We ran Boltzmann equation in PET-MAD, on a structure that the potential relaxed and DFT didn't on Hg2Pt3O8 in P63/mmc (temperature: 300) and found that its average phonon thermal conductivity at 300 K from Boltzmann transport with an ML potential is 4.20 W/mK, its largest eigenvalue of the κl tensor at 300 K (MLIP + BTE) is 5.50 W/mK, its smallest principal value of the MLIP-based BTE lattice thermal conductivity tensor at 300 K is 1.61 W/mK, its κL,max/κL,min at 300 K (MLIP, BTE) is 3.42, its isotopically pure mean κL at 300 K (MLIP, BTE) is 4.26 W/mK and its mode-averaged relative phonon linewidth ⟨Γ/ω⟩ (MLFF + BTE, 300 K) is 2.1 %.
When LiRbTe in P4/nmm (temperature: 300) is calculated with Boltzmann equation in PET-MAD, on a structure that the potential relaxed and DFT didn't, the average phonon thermal conductivity at 300 K from Boltzmann transport with an ML potential is 2.19 W/mK, the largest eigenvalue of the κl tensor at 300 K (MLIP + BTE) is 2.64 W/mK, the smallest principal value of the MLIP-based BTE lattice thermal conductivity tensor at 300 K is 1.28 W/mK, the κL,max/κL,min at 300 K (MLIP, BTE) is 2.07, the isotopically pure mean κL at 300 K (MLIP, BTE) is 2.23 W/mK and the mode-averaged relative phonon linewidth ⟨Γ/ω⟩ (MLFF + BTE, 300 K) is 3.2 %.